Simulation summary

compound	symmetry	theory	result	measured
ThAsSe	P4/nmm	DFT-r2SCAN	shear modulus 44.0 GPa; Young's modulus 114 GPa; Poisson ratio 0.29; density 8.74 g/cm³; hydrostatic bulk modulus 90.8 GPa; universal anisotropy index 0.02	-
La3Mg3IrPt2	P-62m	DFT-r2SCAN	shear modulus 25.5 GPa; Young's modulus 68.9 GPa; Poisson ratio 0.35; density 8.50 g/cm³; hydrostatic bulk modulus 76.4 GPa; universal anisotropy index 0.40	-
tetragonal GaCu2BSe4	I-4	DFT-r2SCAN	shear modulus 40.3 GPa; Young's modulus 104 GPa; Poisson ratio 0.29; density 5.63 g/cm³; hydrostatic bulk modulus 81.4 GPa; universal anisotropy index 0.59	-
Hf2ZrPd4Sb4	I-42m	DFT-r2SCAN	shear modulus 46.4 GPa; Young's modulus 123 GPa; Poisson ratio 0.32; density 9.04 g/cm³; hydrostatic bulk modulus 114 GPa; universal anisotropy index 0.21	-
orthorhombic PtRh4V	Cmmm	DFT-r2SCAN	shear modulus 152 GPa; Young's modulus 386 GPa; Poisson ratio 0.27; density 13.2 g/cm³; hydrostatic bulk modulus 276 GPa; universal anisotropy index 0.39	-
gamma-calcium metaphosphate	Cc	DFT-r2SCAN	shear modulus 34.0 GPa; Young's modulus 87.0 GPa; Poisson ratio 0.28; density 2.79 g/cm³; hydrostatic bulk modulus 63.1 GPa; universal anisotropy index 0.39	CaP2O6 (phase not stated): density 2.82 g/cm³ (298 K); CaP2O6 (amorphous): Young's modulus 55.3 GPa (293 K)
tetragonal Nb3Mg4Y	P4/mmm	DFT-r2SCAN	shear modulus 34 GPa; Young's modulus 84 GPa	-
V4Cr3Ga	P4/mmm	DFT-r2SCAN	shear modulus 71.7 GPa; Young's modulus 173 GPa; Poisson ratio 0.21; density 6.88 g/cm³; hydrostatic bulk modulus 98.0 GPa; universal anisotropy index 0.03	-
Co2Ni13	P-1	DFT-r2SCAN	shear modulus 108 GPa; Young's modulus 279 GPa; Poisson ratio 0.29; density 9.26 g/cm³; hydrostatic bulk modulus 220 GPa; universal anisotropy index 0.90	-
orthorhombic cesium strontium iodide (CsSrI3)	Cmcm	DFT-r2SCAN	shear modulus 6 GPa; Young's modulus 16 GPa	-
orthorhombic RuBaOF4	Pbcm	DFT-r2SCAN	shear modulus 28.1 GPa; Young's modulus 73.1 GPa; Poisson ratio 0.30; density 5.55 g/cm³; hydrostatic bulk modulus 52.9 GPa; universal anisotropy index 1.1	-
Y2CoRhGa4	Amm2	DFT-r2SCAN	shear modulus 28.0 GPa; Young's modulus 76.7 GPa; Poisson ratio 0.37; density 7.25 g/cm³; hydrostatic bulk modulus 94.8 GPa; universal anisotropy index 4.2	-
Cu5MgO8	I-4m2	r2SCAN+U	shear modulus 65 GPa; Young's modulus 174 GPa	-
BaSrSiSe4	P21/m	r2SCAN+rVV10	shear modulus 16.2 GPa; Young's modulus 41.6 GPa; Poisson ratio 0.28; density 4.69 g/cm³; hydrostatic bulk modulus 30.8 GPa; universal anisotropy index 0.96	-
Zn3Al2S6	R3	r2SCAN+rVV10	shear modulus 30 GPa; Young's modulus 77 GPa	-
orthorhombic Ir2NiCa2	Immm	DFT-r2SCAN	shear modulus 46.4 GPa; Young's modulus 122 GPa; Poisson ratio 0.32; density 8.83 g/cm³; hydrostatic bulk modulus 102 GPa; universal anisotropy index 1.3	-
rhombohedral ZrScB24	R-3m	DFT-r2SCAN	shear modulus 210 GPa; Young's modulus 484 GPa; Poisson ratio 0.15; density 3.25 g/cm³; hydrostatic bulk modulus 232 GPa; universal anisotropy index 0.36	-
tetragonal Zn2Ba3	P4/mmm	DFT-r2SCAN	shear modulus 11.8 GPa; Young's modulus 28.6 GPa; Poisson ratio 0.21; density 4.52 g/cm³; hydrostatic bulk modulus 16.6 GPa; universal anisotropy index 0.08	-
Nb3Mo5	Im-3m	DFT-r2SCAN	shear modulus 98 GPa; Young's modulus 259 GPa	-
tetragonal MgCaBa	I4/mmm	DFT-r2SCAN	shear modulus 7 GPa; Young's modulus 18 GPa	-
tetragonal Ag4TeO5	I4/m	DFT-r2SCAN	shear modulus 33.5 GPa; Young's modulus 89.6 GPa; Poisson ratio 0.34; density 7.72 g/cm³; hydrostatic bulk modulus 86.7 GPa; universal anisotropy index 0.55	-
tetragonal RuFeNbSc	P4mm	DFT-r2SCAN	shear modulus 83.8 GPa; Young's modulus 214 GPa; Poisson ratio 0.28; density 7.90 g/cm³; hydrostatic bulk modulus 162 GPa; universal anisotropy index 0.40	-
TlSbSe2	P21/m	r2SCAN+rVV10	shear modulus 14.9 GPa; Young's modulus 38.6 GPa; Poisson ratio 0.30; density 7.17 g/cm³; hydrostatic bulk modulus 30.8 GPa; universal anisotropy index 3.2	-
Li6FeN4	P42/nmc	DFT-r2SCAN	shear modulus 76.9 GPa; Young's modulus 180 GPa; Poisson ratio 0.17; density 2.57 g/cm³; hydrostatic bulk modulus 90.4 GPa; universal anisotropy index 0.02	-
orthorhombic Co5WTi6	Immm	DFT-r2SCAN	shear modulus 87.5 GPa; Young's modulus 222 GPa; Poisson ratio 0.27; density 7.70 g/cm³; hydrostatic bulk modulus 162 GPa; universal anisotropy index 0.02	-
cubic Mg23Gd6C	Fm-3m	DFT-r2SCAN	shear modulus 26.7 GPa; Young's modulus 66.1 GPa; Poisson ratio 0.24; density 3.47 g/cm³; hydrostatic bulk modulus 42.1 GPa; universal anisotropy index 0.75	-
orthorhombic RhZrSc2	Imm2	DFT-r2SCAN	shear modulus 51.5 GPa; Young's modulus 130 GPa; Poisson ratio 0.26; density 5.79 g/cm³; hydrostatic bulk modulus 89.1 GPa; universal anisotropy index 0.15	-
triclinic MoVFeO7	P-1	r2SCAN+U	shear modulus 25.1 GPa; Young's modulus 68.0 GPa; Poisson ratio 0.35; density 3.63 g/cm³; hydrostatic bulk modulus 68.5 GPa; universal anisotropy index 2.2	-
LaPd6In	P4/mmm	DFT-r2SCAN	shear modulus 43.7 GPa; Young's modulus 118 GPa; Poisson ratio 0.35; density 10.7 g/cm³; hydrostatic bulk modulus 134 GPa; universal anisotropy index 0.48	-
FePS	Pmn21	DFT-r2SCAN	shear modulus 131 GPa; Young's modulus 304 GPa; Poisson ratio 0.16; density 4.90 g/cm³; hydrostatic bulk modulus 146 GPa; universal anisotropy index 0.63	FePS (arsenopyrite type, P21/c): density 4.84 g/cm³ (298 K, X-ray density)
Zr3Zn3N	Fd-3m	DFT-r2SCAN	shear modulus 87 GPa; Young's modulus 215 GPa	-
orthorhombic Cu2Ir3RuB3	Amm2	DFT-r2SCAN	shear modulus 115 GPa; Young's modulus 301 GPa; Poisson ratio 0.31; density 13.9 g/cm³; hydrostatic bulk modulus 258 GPa; universal anisotropy index 0.30	-